Computed values

BiCuO2 in P21/m by r²SCAN+rVV10 => mean on site force constant (Bi) 192 N/m, mean on site force constant (Cu) 190 N/m, mean on site force constant (O) 173 N/m